[PBE0] tetragonal Rb3Mg2F7 (space group I4/mmm): conventional cell volume = 367.2 Å³, number of formula units Z = 2
[GGA-PBEsol] cubic Sr2AuSb (space group Fm-3m): conventional cell volume (16 atoms) = 467.4 Å³, volume per atom = 29.21 Å³
[SevenNet-0 (machine-learned potential)] tetragonal LuScAg4O8 (space group I-4): conventional cell volume = 335.5 Å³, number of atoms in the cell = 28, volume per atom = 11.98 Å³
[LDA] Cu4InGa3O8 (space group C2/m): conventional cell volume = 358.0 Å³, number of atoms in the cell = 32
[GGA-PBEsol] orthorhombic CaPbHf2O6 (space group Pmm2): conventional cell volume = 139.7 Å³, number of atoms in the cell = 10
[GGA-PBEsol] B1 yttrium monoselenide: conventional cell volume = 184.3 Å³, number of formula units Z = 4, volume per atom = 23.03 Å³
[SevenNet-0 (machine-learned potential)] cubic Hf3TiN (space group Pm-3m): conventional cell volume = 90.35 Å³, number of formula units Z = 1
[r²SCAN] YLuSi2O7 (space group C2/m): conventional cell volume = 564.0 Å³, number of atoms in the cell = 44
[r²SCAN] monoclinic Ag7Se3S (space group Cm): conventional cell volume = 484.9 Å³, number of atoms in the cell = 22
[r2SCAN+rVV10] HgPd2Se3 (space group P-3m1): conventional cell volume = 247.9 Å³, number of formula units Z = 2
[HSE06] orthorhombic VWRhPd (space group Pmmm): conventional cell volume (4 atoms) = 56.15 Å³
[LDA] tetragonal Ba3Ca3InBiO2 (space group P-4m2): conventional cell volume (10 atoms) = 258.9 Å³, volume per atom = 25.89 Å³
[AM05] rhombohedral CdHg3ZnS5 (space group R3m): conventional cell volume (hexagonal axes) = 728.8 Å³, number of atoms in the cell = 30
[r²SCAN] PbZrS3 (space group Pm-3m): conventional cell volume = 124.0 Å³, number of formula units Z = 1
[SevenNet-l3i5 (machine-learned potential)] tetragonal HfZrGe2O8 (space group I-4m2): conventional cell volume = 288.1 Å³, number of formula units Z = 2
[GGA-PBEsol] cubic Si3Ge5 (space group P-43m): conventional cell volume = 174.4 Å³, number of atoms in the cell = 8